First-principles data

When Mg$_{14}$NiVO$_{16}$ in P4/mmm is calculated with HSE06 hybrid DFT, the calculated band gap E$_{g}$ is 2.82 eV.
We ran r²SCAN with HSE06 band edges on a F$_\text{O}$ center in orthorhombic calcium zirconate (8d site (0.2, 0.56, 0.7)) (remark: further charges may be stable) and found that its free-to-bound emission linewidth at 300 K (hole capture in charge state 0) is 0.58 eV.